{"compound": "InCrSe3", "space_group": "Pnma", "method": "r2SCAN+rVV10", "electron effective mass mn* (density of states) [m₀]": 5.3, "NC (300 K) [cm⁻³]": 3.1e+20, "ΔE to next CB (same spin) [eV]": 0.00, "mh* [m₀]": 1.6, "hole DOS mass mdh [m₀]": 3.3, "valence band effective density of states Nv at 300 K [cm⁻³]": 1.5e+20}
{"compound": "LiLa2SbO6", "space_group": "P21/c", "system": "hole transport", "method": "HSE06 with spin–orbit coupling", "maximum power factor divided by relaxation time at 300 K [×10¹⁰ W/(m K² s)]": 17, "maximum power factor divided by relaxation time at 600 K [×10¹⁰ W/(m K² s)]": 21, "maximum power factor divided by relaxation time at 900 K [×10¹⁰ W/(m K² s)]": 20}
{"compound": "Ba2VO4", "space_group": "I4/mmm", "method": "r2SCAN+U", "magnitude of CQ(V) [MHz]": 1.54, "maximum vanadium nuclear quadrupole resonance (NQR) frequency [MHz]": 0.330}
{"compound": "RaIn2Po4", "space_group": "I422", "method": "HSE", "calculated electronic band gap [eV]": 0.84}
{"compound": "Sr4Ce3PuN8", "space_group": "R-3m", "method": "r²SCAN", "on-site magnetic moment m_Ce [Bohr magnetons]": 0.05, "on-site magnetic moment m_Pu [Bohr magnetons]": 3.66}
{"compound": "Ru2Si3", "space_group": "Pbcn", "system": "P on Si's site, site 8d at 0.07 0.21 0.94", "method": "r2SCAN with HSE06 band edges", "remark": "further charges may be stable", "transition level ε(+1/0) measured from the VBM [eV]": 1.09, "donor ionization energy (+1/0) [eV]": 0.01}
{"compound": "NiAg4Al5", "space_group": "P3m1", "system": "-2% biaxial strain in the (0001) plane", "method": "r²SCAN", "average volume per atom [Å³ per atom]": 15.3}
{"compound": "Ti4ZnBi2", "space_group": "I4/mcm", "method": "r²SCAN", "electron occupation of the 3d subshell per titanium atom": 3.0, "centroid of the occupied Ti 3d PDOS (EF = 0) [eV]": -1.61, "electron occupation of the 3d subshell per zinc atom": 9.9, "centroid of the occupied Zn 3d PDOS (EF = 0) [eV]": -7.37, "electron occupation of the 6s subshell per bismuth atom": 1.7, "centroid of the occupied Bi 6s PDOS (EF = 0) [eV]": -11.50}